DFT results

r²SCAN+rVV10 run on (101̄1)-oriented CdIn₄Sb₄S surface in R3m, #160, top layer a half-occupied layer of Sb, then In and S finished: work function = 4.6 eV
HSE06 run on ordered In₀.₆Ga₀.₂Al₀.₂As in Cm, #8, same cell size and shape as In₃GaAlP₅ finished: theoretical band gap E_g = 1.6 eV
LDA run on Ag₃Al in C2/c, #15 finished: N(E) within ~0.4 eV of E_F = 0.291 states/eV per atom
r²SCAN+U run on RbCrSnO₄ in Pm, #6 finished: ⟨V_Bader⟩(Rb) = 24.7 Å3, ⟨V_Bader⟩(Cr) = 8.1 Å3, ⟨V_Bader⟩(Sn) = 10.3 Å3, ⟨V_Bader⟩(O) = 14.9 Å3
r²SCAN+rVV10 run on SnP₂S₆ in R3, #146, at 300 kelvin finished: κ-weighted median phonon group velocity for transport along the least conductive direction = 1.7 km s⁻¹, median phonon scattering time for heat-carrying modes in the direction of poorest heat conduction = 37 ps
r2SCAN run on TiCoIr₂ in P4/mmm, #123 finished: elastic constant C11 = 344 GPa, elastic constant C12 = 194 GPa, elastic constant C13 = 217 GPa, elastic constant C33 = 359 GPa, elastic constant C44 = 170 GPa, elastic constant C66 = 208 GPa
r2SCAN run on Mg₆Ir₅Zn in Cmmm, #65 finished: Fermi-level DOS projected onto Ir 5d orbitals (per eV per Ir atom) = 0.55, Fermi-level DOS projected onto Zn 3d orbitals (per eV per Zn atom) = 0.007
PBEsol run on Fe5CoNi in R3m (remark: doubtful: the cells may be in different spin or electronic states, so their differences needn't come from the stated change) finished: N(E) within ~0.2 eV of E_F = 1.370 states/eV per atom, spin polarization near the Fermi level = -10.45 %, largest local magnetic moment (spin contribution) = 1.446 Bohr magnetons